{"formula": "Pb/Si(100) interface", "xc": "r2SCAN", "interfacial energy [J m⁻²]": 0.860}
{"formula": "Zr₅Si₃/4H-SiC(0001̄) interface", "xc": "r2SCAN", "interfacial energy [J m⁻²]": 1.69}
{"formula": "Nb3Ir on InGaP2(110)", "xc": "r2SCAN", "interfacial energy [J m⁻²]": 0.66}
{"formula": "ZrAl₃/InGaP₂(110) interface", "xc": "r2SCAN", "interfacial energy [J m⁻²]": 0.87}